DFT results

Q: What does r2SCAN with independent particles and HSE06's gap give for CuAl2AsSe2 (space group I-4m2, No. 119)?
A: The polarization anisotropy of the absorption onset is 0.33 eV and the ε∞ (IPA) is 6.74.